Computed values

When CdPbSeTe (P3m1, No. 156) is calculated with PBEsol, the volume of the conventional unit cell is 146.7 Å³, the number of atoms in the cell is 4 and the volume per atom is 36.68 Å³.